Crystal, Symmetry, System, Theory, Surface energy [J/m²]
Y3CeS6 (30-1) surface, "P21/m, monoclinic", S termination above 2 S, DFT-r2SCAN, 0.65
AlNi2Sc (110) surface, "Fm-3m, cubic", ISPIN = 1, DFT-PBEsol, 1.68